Computed values

Crystal & Symmetry & System & Method & Remark & Result & experiment \\
\hline
potassium vanadium oxide KV$_{3}$O$_{8}$ & P2$_{1}$/m, monoclinic & n-type conduction & HSE06 with spin–orbit coupling & - & highest power factor normalised by the relaxation time at 300 K 7.0 ×10¹⁰ W/(m K² s); highest power factor normalised by the relaxation time at 600 K 11 ×10¹⁰ W/(m K² s); highest power factor normalised by the relaxation time at 900 K 13 ×10¹⁰ W/(m K² s) & - \\
SrY$_{1.25}$Gd$_{0.75}$O$_{4}$ & Pnma, orthorhombic & randomly substituted solid solution & HSE06 & - & theoretical bandgap 5.19 eV & - \\
CuInTe2 & I-42d & -3% uniaxial strain along [100], other dimensions held & r²SCAN+SOC & - & E$_{strained}$ − E$_{unstrained}$ 5.857 meV/atom; uniaxial stress (tension positive) -2.096 GPa & - \\
Cs$_{2}$W$_{3}$O$_{9}$(TeO$_{3}$) & P6$_{3}$, hexagonal & - & r²SCAN+D4 & - & E$_{form}$ -2.21 eV/atom & - \\
Sr$_{2}$GaGeN & P2$_{1}$/m, monoclinic & - & r2SCAN & - & E$_{form}$ -0.81 eV/atom & - \\
barium bismuth arsenide Ba$_{3}$BiAs & P2$_{1}$/c, monoclinic & - & r²SCAN+rVV10 & - & average QTAIM atomic volume of Ba 32.7 Å3; average QTAIM atomic volume of Bi 61.7 Å3; average QTAIM atomic volume of As 47.7 Å3 & - \\
yttrium oxide Y$_{2}$O$_{3}$ & Fddd, orthorhombic & - & r2SCAN & - & E$_{form}$ -3.67 eV/atom & Y2O3 (cubic, Ia-3): formation enthalpy -1905 kJ/mol (298 K) \\
Ca$_{2}$Co$_{2}$Ge$_{2}$C & C2/m, monoclinic & - & r2SCAN & - & main component V$_{zz}$ of the EFG tensor at C -3.80 ×10²¹ V/m²; η$_{Q}$(C) 0.30 & - \\
Pnma Pt2Ge3(100) on F-43m YNiSb(110) & - & - & r²SCAN+rVV10 with HSE06 band edges & this method failed a lab check: a barrier's change between two metals on one substrate & electron Schottky barrier 0.233 eV; hole Schottky barrier 0.168 eV & - \\
rubidium scandium tin chloride RbScSnCl$_{6}$ & P312, trigonal & - & r²SCAN+rVV10 & - & second-order elastic constant C$_{11}$ 31.4 GPa; second-order elastic constant C$_{12}$ 28.5 GPa; second-order elastic constant C$_{13}$ 12.6 GPa; second-order elastic constant C$_{33}$ 12.1 GPa; second-order elastic constant C$_{44}$ 8.4 GPa; second-order elastic constant C$_{15}$ 3.1 GPa & - \\
intermetallic HfZr$_{2}$ & P6/mmm, hexagonal & ε$_{biax}$ = -1.5% in the (0001) plane, all other strains zero & HSE06 & - & density of states within about 0.2 eV of the Fermi energy 0.511 states/eV per atom; mean Fermi velocity ⟨v$_{F}$⟩ 4.090 10⁵ m/s; E$_{strained}$ − E$_{unstrained}$ 8.457 meV/atom; mean in-plane stress σ$_{∥}$ (positive = tensile) -4.116 GPa & - \\
Tl2Ce2MnSe6 & C2/m & - & r²SCAN+rVV10 shifted to the HSE06 gap & - & theoretical offset of the absorption onset above the band gap 0.11 eV; direct absorption edge (α = 10 μm⁻¹) 1.35 eV; direct-transition absorption coefficient α(589 nm) 12 per μm; ideal solar cell efficiency for a 0.5 μm thick absorber with direct absorption only 29.7 % & - \\